{"formula": "BaTiO3 (010) [Amm2] covered by PdTe (10-10) [P6_3/mmc]", "xc": "r²SCAN+rVV10", "shortest distance across the interface [angstrom]": 3.07, "interface dipole Δ [eV]": -0.41}
{"formula": "tetragonal Fe2SrBa2O6", "sg": "I4/mmm", "case": "at 300 K", "xc": "r²SCAN+U", "κL along a in a single 100 nm grain [W m⁻¹ K⁻¹]": 4.6, "lattice thermal conductivity along the b axis within a single 100 nm grain [W m⁻¹ K⁻¹]": 4.6, "κL ∥ c (within one 100 nm grain) [W m⁻¹ K⁻¹]": 2.0}
{"formula": "rhombohedral K8At5Br3", "sg": "R-3m", "xc": "r²SCAN+rVV10", "energy above the convex hull [meV/atom]": 15, "density [g/cc]": 3.97, "formation enthalpy with spin-orbit coupling [eV per atom]": -1.585}
{"formula": "orthorhombic Au6La5Ca", "sg": "Immm", "xc": "r²SCAN", "real part of the relative permittivity at 633 nm": -7.5, "imaginary dielectric function ε2(633 nm)": 16}
{"formula": "orthorhombic Al5Ru6Si", "sg": "Cmmm", "xc": "r²SCAN", "electron occupation of the 4d subshell per ruthenium atom": 7.6, "centre of gravity of the occupied Ru 4d states with respect to the Fermi energy [eV]": -2.26, "electron occupation of the 3p subshell per aluminum atom": 2.0, "centre of gravity of the occupied Al 3p states with respect to the Fermi energy [eV]": -3.83, "electron occupation of the 3p subshell per silicon atom": 2.5, "centre of gravity of the occupied Si 3p states with respect to the Fermi energy [eV]": -4.39}
{"formula": "tetragonal CrZr2Ge2", "sg": "P4/mbm", "case": "double counting: fixed, bands: r2scan, kelvin: 600", "xc": "r²SCAN+DMFT at 600 K with a fixed double counting, paramagnetic", "energy gap from paramagnetic DMFT [eV]": 0.0, "maximum single-axis long-lived local moment of the paramagnetic phase from DMFT [Bohr magnetons]": 0.70, "maximum instantaneous local moment along a single axis (DMFT) [Bohr magnetons]": 2.09}
{"formula": "orthorhombic Ag5PTe2Se4", "sg": "Amm2", "xc": "r²SCAN+rVV10", "unscreened free-carrier plasma energy ħω_p [eV]": 2.35, "lowest unscreened intraband plasma energy over electric-field directions [eV]": 0.81, "position of the lowest plasmon resonance [eV]": 14.60, "interband absorption onset energy [eV]": 0.47, "αs (opaque sample) [%]": 66, "luminous transmittance T_lum for a 10 nm thin film [%]": 44}
{"formula": "amorphous 40.8Nb2O5-59.2SiO2 (mol%)", "xc": "r²SCAN+rVV10", "remark": "a learned potential made the glass", "density [g/cc]": 3.370, "Young's modulus E [GPa]": 59.618, "mean number of nearest neighbours around a cation": 4.806, "mean nearest-neighbour bond distance [angstrom]": 1.827, "ΔEf [eV per atom]": -2.868}